First-principles data

r2SCAN run on trigonal In6PtCa2 (space group P-3m1, trigonal) finished: energy above hull = 104 meV/atom, cohesive energy = 3.19 eV/atom, states at Fermi level = 0.43 per eV per atom, unenhanced Sommerfeld coefficient = 9.09 mJ/(mol K²), density = 7.18 g/cm³, formation energy with spin-orbit coupling = -0.493 eV/atom
PBEsol+DMFT run on tetragonal Pt3V (space group I4/mmm, tetragonal), constrained to the VAg3 lattice finished: electronic heat capacity coefficient γ = 19.940 mJ/(mol K²)
r2SCAN run on orthorhombic Nb8HfB12 (space group Immm, orthorhombic) finished: energy above hull = 5 meV/atom, cohesive energy = 7.16 eV/atom, states at Fermi level = 0.24 per eV per atom, unenhanced Sommerfeld coefficient = 12.0 mJ/(mol K²), density = 7.88 g/cm³, formation energy with spin-orbit coupling = -0.868 eV/atom
PBEsol+DMFT run on CoNi3 (space group R-3m), +2.4% biaxial strain in the (0001) plane finished: electronic heat capacity coefficient γ = 80.44 mJ/(mol K²)
PBEsol+DMFT run on tetragonal Al3CuRhPt (space group I4/mmm, tetragonal) finished: electronic heat capacity coefficient γ = 4.866 mJ/(mol K²)
r2SCAN run on hexagonal AlZnTi (space group P-6m2, hexagonal) finished: energy above hull = 28 meV/atom, cohesive energy = 3.61 eV/atom, states at Fermi level = 0.39 per eV per atom, unenhanced Sommerfeld coefficient = 2.79 mJ/(mol K²), density = 5.06 g/cm³
r²SCAN+U run on hexagonal ScMnO3 finished: isochoric heat capacity (50 K) = 7.5 J/(mol K), isochoric heat capacity (100 K) = 30.0 J/(mol K), isochoric heat capacity (200 K) = 71.5 J/(mol K), isochoric heat capacity (298 K) = 94.0 J/(mol K), isochoric heat capacity (600 K) = 115.5 J/(mol K), isochoric heat capacity (1000 K) = 121.0 J/(mol K)
r²SCAN, harmonic run on tetragonal MoZrN (space group P4/nmm, tetragonal) finished: ratio of the lowest phonon gap's upper edge to its lower (1 if there is no gap) by r2SCAN = 1.4, zero-point energy by r2SCAN = 55.3 meV per atom, vibrational entropy at 298 K by r2SCAN = 64.8 J/(mol K)
r2SCAN run on tetragonal InPd2Y2 (space group P4/mbm, tetragonal) finished: vibrational entropy (50 K) = 33.5 J/(mol K), vibrational entropy (100 K) = 91.0 J/(mol K), vibrational entropy (200 K) = 168.0 J/(mol K), vibrational entropy (298 K) = 216.0 J/(mol K), vibrational entropy (600 K) = 302.0 J/(mol K), vibrational entropy (1000 K) = 365.5 J/(mol K)
r2SCAN run on monoclinic KSH (space group P2_1/m, monoclinic) finished: isochoric heat capacity (50 K) = 24.3 J/(mol K), isochoric heat capacity (100 K) = 42.6 J/(mol K), isochoric heat capacity (200 K) = 56.7 J/(mol K), isochoric heat capacity (298 K) = 61.5 J/(mol K), isochoric heat capacity (600 K) = 65.7 J/(mol K), isochoric heat capacity (1000 K) = 68.7 J/(mol K); vs experiment: KSH (R-3m): heat capacity = 75.3 J/(mol K) (298 K)
r2SCAN run on monoclinic Au2PdSb4 (space group C2/m, monoclinic) finished: energy above hull = 34 meV/atom, cohesive energy = 3.16 eV/atom, states at Fermi level = 0.48 per eV per atom, unenhanced Sommerfeld coefficient = 7.91 mJ/(mol K²), density = 9.90 g/cm³, formation energy with spin-orbit coupling = -0.150 eV/atom
r2SCAN run on Ca3Ga2Sn4 (space group C2/m) finished: energy above hull = 76 meV/atom, cohesive energy = 3.28 eV/atom, states at Fermi level = 0.21 per eV per atom, unenhanced Sommerfeld coefficient = 4.50 mJ/(mol K²), density = 5.02 g/cm³, formation energy with spin-orbit coupling = -0.505 eV/atom
PBEsol+DMFT run on B2 NiGa (space group Pm-3m) finished: electronic heat capacity coefficient γ = 2.144 mJ/(mol K²)
PBEsol+DMFT run on orthorhombic Pd2La2O3N (space group Fmmm, orthorhombic) finished: electronic heat capacity coefficient γ = 5.128 mJ/(mol K²)
PBEsol+DMFT run on hexagonal Zn6TaTi2 (space group P6/mmm, hexagonal), (10-10) surface plane, film 18.9 angstroms in thickness finished: electronic heat capacity coefficient γ = 30.825 mJ/(mol K²)
r²SCAN+rVV10 run on AgMg2GaTe4 (space group I-42m) finished: isochoric heat capacity (50 K) = 86.4 J/(mol K), isochoric heat capacity (100 K) = 140.8 J/(mol K), isochoric heat capacity (200 K) = 179.2 J/(mol K), isochoric heat capacity (298 K) = 189.6 J/(mol K), isochoric heat capacity (600 K) = 196.8 J/(mol K), isochoric heat capacity (1000 K) = 198.4 J/(mol K)
r2SCAN run on tetragonal AlNi9Fe2 (space group P4/mmm, tetragonal) finished: energy above hull = 0.0 meV/atom, cohesive energy = 4.80 eV/atom, states at Fermi level = 0.49 per eV per atom, unenhanced Sommerfeld coefficient = 13.8 mJ/(mol K²), density = 8.47 g/cm³
r2SCAN run on Sc2NiSn2 (space group C2/m) finished: energy above hull = 43 meV/atom, cohesive energy = 4.47 eV/atom, states at Fermi level = 0.77 per eV per atom, unenhanced Sommerfeld coefficient = 9.15 mJ/(mol K²), density = 6.28 g/cm³, formation energy with spin-orbit coupling = -0.623 eV/atom
r²SCAN+U run on trigonal MnSr3Sb2O9 (space group P-3m1, trigonal) finished: energy above hull = 26 meV/atom, states at Fermi level = 0.016 per eV per atom, unenhanced Sommerfeld coefficient = 0.6 mJ/(mol K²), density = 5.94 g/cm³, formation energy with spin-orbit coupling = -2.462 eV/atom
PBEsol+DMFT run on cubic RhTa3 (space group Pm-3n, cubic) finished: electronic heat capacity coefficient γ = 4.260 mJ/(mol K²)
first-order quasi-harmonic phonons in HSE06 (with r²SCAN's k-mesh correction) run on trigonal AlSiCN (space group P3m1, trigonal) finished: Reuss bulk modulus at 300 K by HSE06 = 214.3 GPa, mean linear thermal expansion from 300 to 1000 K by HSE06 = 4.4 10⁻⁶/K, mean linear thermal expansion at 300 K by HSE06 = 2.6 10⁻⁶/K, mean Grüneisen parameter at 300 K by HSE06 = 0.75, heat capacity at constant pressure at 300 K by HSE06 = 56.8 J/(mol K), thermal pressure coefficient at 300 K by HSE06 = 1.69 MPa/K
PBEsol+DMFT run on orthorhombic PdCo (space group Pmma, orthorhombic), +1.5% equibiaxial strain in (001) finished: electronic heat capacity coefficient γ = 81.38 mJ/(mol K²)
PBEsol+DMFT run on cubic GaNiMo2 (space group F-43m, cubic), constrained to the Fe2NiGa lattice finished: electronic heat capacity coefficient γ = 11.700 mJ/(mol K²)
PBEsol+DMFT run on tetragonal Ga2V6C (space group I4/mmm, tetragonal) finished: electronic heat capacity coefficient γ = 32.013 mJ/(mol K²)
r2SCAN run on tetragonal AgNi3Sr2Sb4 (space group P-4m2, tetragonal) finished: energy above hull = 56 meV/atom, cohesive energy = 3.60 eV/atom, states at Fermi level = 0.45 per eV per atom, unenhanced Sommerfeld coefficient = 10.5 mJ/(mol K²), density = 7.20 g/cm³, formation energy with spin-orbit coupling = -0.543 eV/atom
PBEsol+DMFT run on rhombohedral Cu3Ni (space group R-3m, rhombohedral) finished: electronic heat capacity coefficient γ = 7.928 mJ/(mol K²)
r2SCAN run on Sc5In2Bi (space group I4/mcm) finished: energy above hull = 61 meV/atom, cohesive energy = 3.91 eV/atom, states at Fermi level = 0.69 per eV per atom, unenhanced Sommerfeld coefficient = 13.04 mJ/(mol K²), density = 5.78 g/cm³, formation energy with spin-orbit coupling = -0.502 eV/atom
r2SCAN run on tetragonal AgMgSc2 (space group P4/mmm, tetragonal) finished: energy above hull = 11 meV/atom, cohesive energy = 3.30 eV/atom, states at Fermi level = 0.83 per eV per atom, unenhanced Sommerfeld coefficient = 7.84 mJ/(mol K²), density = 4.30 g/cm³
r2SCAN run on orthorhombic AlSc6Si2 (space group Immm, orthorhombic) finished: energy above hull = 29 meV/atom, cohesive energy = 4.70 eV/atom, states at Fermi level = 0.69 per eV per atom, unenhanced Sommerfeld coefficient = 14.67 mJ/(mol K²), density = 3.14 g/cm³
r2SCAN run on monoclinic AlScLa2O6 (space group P2_1/c, monoclinic) finished: vibrational entropy (50 K) = 12 J/(mol K), vibrational entropy (100 K) = 48 J/(mol K), vibrational entropy (200 K) = 128 J/(mol K), vibrational entropy (298 K) = 198 J/(mol K), vibrational entropy (600 K) = 349 J/(mol K), vibrational entropy (1000 K) = 471 J/(mol K)
r2SCAN run on rhombohedral Co9MgSc2 (space group R-3m, rhombohedral) finished: energy above hull = 51 meV/atom, cohesive energy = 4.46 eV/atom, states at Fermi level = 0.78 per eV per atom, unenhanced Sommerfeld coefficient = 22.1 mJ/(mol K²), density = 6.72 g/cm³
r2SCAN run on monoclinic ZrHf2Ca3N6 (space group C2/m, monoclinic) finished: isochoric heat capacity (50 K) = 30 J/(mol K), isochoric heat capacity (100 K) = 92 J/(mol K), isochoric heat capacity (200 K) = 188 J/(mol K), isochoric heat capacity (298 K) = 236 J/(mol K), isochoric heat capacity (600 K) = 281 J/(mol K), isochoric heat capacity (1000 K) = 293 J/(mol K)